Calculated properties

compound & space group & method & result \\
\hline
TiZrO$_{4}$ & R$\bar{3}$m, no. 166 & MACE-MPA-0 (machine-learned potential) & cell volume V (hexagonal axes) 187.8 Å³; number of atoms in the cell 18; volume per atom 10.43 Å³ \\
AgMg$_{5}$ & I4/mcm, no. 140 & PET-MAD-S 1.6 (machine-learned potential) & cell volume V 539.6 Å³; number of atoms in the cell 24 \\
Zr$_{2}$Br$_{5}$Cl & Amm2, no. 38 & r²SCAN+rVV10 & cell volume V 481.8 Å³; number of formula units Z 2 \\
PbCdSe2 & P4/mmm & PET-OMAD-S (machine-learned potential) & cell volume V 102.0 Å³; number of atoms in the cell 4 \\
Nb$_{12}$Al$_{5}$SiC$_{6}$ & P$\bar{6}$2m, no. 189 & MS0 & cell volume V 343.7 Å³; number of formula units Z 1 \\
Si$_{7}$Ge & P$\bar{4}$3m, no. 215 & GFN1-xTB (tight binding) & cell volume V 178.3 Å³; number of formula units Z 1 \\
Lu$_{2}$AlGaC$_{2}$ & Pm, no. 6 & DFT-PBEsol & cell volume V 88.64 Å³; number of formula units Z 1 \\
V(BF$_{4}$)F & C2/c, no. 15 & r²SCAN+U & cell volume V 367.4 Å³; number of formula units Z 4 \\
ScPt$_{2}$In & P4/mmm, no. 123 & DFT-PBEsol & cell volume V 69.20 Å³; number of formula units Z 1 \\
Pb2CdSSe2 & Imm2 & HISS & cell volume V (12 atoms) 312.2 Å³; volume per atom 26.02 Å³ \\
YSc$_{2}$Hf$_{3}$N$_{6}$ & C2/m, no. 12 & DFT-PBEsol & cell volume V 281.1 Å³; number of atoms in the cell 24; volume per atom 11.71 Å³ \\
Al$_{2}$PSb & R3m, no. 160 & DFT-PBE & cell volume V (hexagonal axes, 12 atoms) 304.8 Å³; volume per atom 25.40 Å³ \\
Sc$_{2}$InBiO$_{6}$ & Cm, no. 8 & DFT-PBEsol & cell volume V 251.8 Å³; number of formula units Z 2; volume per atom 12.59 Å³ \\
TcBe$_{2}$ & Fd$\bar{3}$m, no. 227 & DFT-r2SCAN & cell volume V (24 atoms) 231.6 Å³; volume per atom 9.650 Å³ \\
rock-salt SnTe & Fm-3m & r²SCAN+rVV10 & cell volume V 253.4 Å³; number of atoms in the cell 8 \\
VSn4S8Se2 & P3m1 & rev-vdW-DF2 & cell volume V (15 atoms) 338.2 Å³ \\